According to HSE12, MnRh₂Ga (Fm3̄m) has a DOS within ~0.2 eV of EF of 0.195 states/eV per atom, a spin polarisation near the Fermi level of -22.80 % and a maximum spin magnetic moment on a single atom of 4.299 μ_B.